Computed values

- SeSiZr (P4/nmm, tetragonal): DFT (r2SCAN) Se-site V_zz -1.78 ×10²¹ V/m², EFG asymmetry parameter η at the Se site 0.00
- GaI4K (P21/c, monoclinic): r²SCAN+rVV10 K-site V_zz -0.34 ×10²¹ V/m², EFG asymmetry parameter η at the K site 0.35, absolute value of eQV_zz/h at the potassium nucleus 0.501 MHz, frequency of the uppermost K NQR line 0.256 MHz, Ga-site V_zz -0.78 ×10²¹ V/m², EFG asymmetry parameter η at the Ga site 0.53